compound, space group, method, remark, result
Li₂TiO₃ (lithium metatitanate), Immm, PET-MAD-S 1.6 (machine-learned potential), -, cell volume 102.5 Å³; number of formula units Z 2
wurtzite Si₀.₅Ge₀.₅, -, LDA, -, unit-cell volume 84.27 Å³; number of atoms in the cell 4; volume per atom 21.07 Å³
NbMoPt₆, P4/mmm, PET-OMat-S (machine-learned potential), -, volume of the conventional unit cell (8 atoms) 126.6 Å³
D019 Ti₃In, -, PBEsol, -, volume of the conventional unit cell (Z = 2) 139.7 Å³
AlSb (aluminium antimonide), -, RPBE, -, cell volume V 247.5 Å³; number of formula units Z 4
GeSi₄, C2/m, PET-OMat-S (machine-learned potential), -, unit cell volume 419.7 Å³; number of formula units Z 4
LaTiNO₂, Pmma, r²SCAN, -, unit cell volume (10 atoms) 122.9 Å³; volume per atom 12.29 Å³
Ca₅Cu₂N₄, P4/ncc, r²SCAN+rVV10, -, conventional cell volume 774.0 Å³; number of formula units Z 4; volume per atom 17.59 Å³
PbZnInF7, P1, HSE06, -, volume of the conventional unit cell 143.2 Å³; number of formula units Z 1
C₄Cl₃CoO₄Sn, R3, r²SCAN+D3(BJ), -, "unit cell volume (hexagonal axes, Z = 3) 772.8 Å³; volume per atom 19.81 Å³"
Nb₄SiCN₂, C2/m, PBE, -, unit cell volume 218.2 Å³; number of atoms in the cell 16
Ti3AlC2, P63/mmc, HSE06, -, volume of the conventional unit cell (12 atoms) 150.0 Å³
C₂₆H₂₈O₄, P1̄, r²SCAN+rVV10, -, cell volume 511.0 Å³; number of atoms in the cell 58
γ′-gallium(II) selenide, R3̄m, PET-OMat-S+D3(BJ) (machine-learned potential), -, cell volume (hexagonal axes) 295.4 Å³; number of formula units Z 6
Mg₂SiGe₂, R3m, r²SCAN, -, "unit cell volume (hexagonal axes, 30 atoms) 742.6 Å³; volume per atom 24.75 Å³"
Hf₈SiC₃, R3̄m, r²SCAN, -, volume of the unit cell (hexagonal axes) 641.6 Å³; number of formula units Z 3
BaLaAlO₄, P2₁2₁2₁, r²SCAN, -, cell volume V (Z = 4) 418.6 Å³
Ga₂AlSb₃, C222₁, r²SCAN, -, unit cell volume 697.3 Å³; number of atoms in the cell 24
RbCaYF₆, P6̄, HSE06, -, cell volume V 125.2 Å³; number of formula units Z 1
demicheleite-(I) (bismuth sulfide iodide), Pnma, r²SCAN+D3(BJ), -, cell volume V 372.8 Å³; number of atoms in the cell 12
CuAlOSe, P4/nmm, r²SCAN, -, unit cell volume 108.5 Å³; number of atoms in the cell 8
CaSb₂Te₄, R3̄m, r²SCAN+rVV10, -, conventional cell volume (hexagonal axes) 694.0 Å³; number of formula units Z 3; volume per atom 33.05 Å³
Na₃CrH₆, R3̄, PET-OMat-S (machine-learned potential), -, cell volume (hexagonal axes) 346.3 Å³; number of formula units Z 3
CoF₃ (cobalt(III) fluoride), C2/m, r²SCAN+U, -, unit cell volume 406.1 Å³; number of formula units Z 8; volume per atom 12.69 Å³
Sn3Pb5, P-43m, PBEsol, -, unit cell volume (8 atoms) 310.8 Å³; volume per atom 38.85 Å³
LiCo2Rh, C2/m, r²SCAN, -, volume of the conventional unit cell 1156 Å³; number of formula units Z 24
PdNiSi₂, Pmn2₁, SevenNet-0 (machine-learned potential), doubtful: it relaxed to a cell whose proportions differ from the given one's by over 8%, conventional cell volume (8 atoms) 108.3 Å³; volume per atom 13.54 Å³
SrTi₂O₅, C2, r²SCAN, -, volume of the unit cell 586.6 Å³; number of atoms in the cell 48; volume per atom 12.22 Å³
BiSb₃Se₂Te₄, R3m, rVV10, -, "unit-cell volume (hexagonal axes, Z = 3) 979.0 Å³"
ordered Si₀.₂₅Ge₀.₇₅O₂, P4̄, PET-OMAD-S (machine-learned potential), -, unit cell volume 189.3 Å³; number of atoms in the cell 12; volume per atom 15.77 Å³
Ta, Im-3m, EAM (force field), -, unit-cell volume 36.02 Å³; number of atoms in the cell 2
C22F14, C2/m, r²SCAN+D3(BJ), -, volume of the unit cell 870.2 Å³; number of formula units Z 2